Cl₃FFe₂ in C2/m | r2SCAN+U+rVV10 | E_vac − E_CBM (monolayer): 3.87 eV | layer thickness between outermost atomic planes: 3.77 Å | interlayer spacing in the crystal: 6.28 Å | closest atomic contact between neighboring layers: 3.49 Å
As₃Ge₂Sn in C2/m | r2SCAN+rVV10 | E_vac − E_CBM (monolayer): 3.93 eV | layer thickness between outermost atomic planes: 5.48 Å | interlayer spacing in the crystal: 6.94 Å | closest atomic contact between neighboring layers: 3.42 Å
C₆H₆IKO₄S in P2₁/c | r2SCAN+rVV10 | E_vac − E_CBM (monolayer): 1.47 eV | layer thickness between outermost atomic planes: 14.32 Å | interlayer spacing in the crystal: 13.66 Å | closest atomic contact between neighboring layers: 2.57 Å
Cl₂PtS₂ in C2/m | r2SCAN+rVV10 | E_vac − E_CBM (monolayer): 6.17 eV | layer thickness between outermost atomic planes: 4.41 Å | interlayer spacing in the crystal: 6.63 Å | closest atomic contact between neighboring layers: 3.40 Å
TaRhTe2 in P21/c | r2SCAN+rVV10 | E_vac − E_CBM (monolayer): 4.60 eV | layer thickness between outermost atomic planes: 4.83 Å | interlayer spacing in the crystal: 7.56 Å | closest atomic contact between neighboring layers: 3.90 Å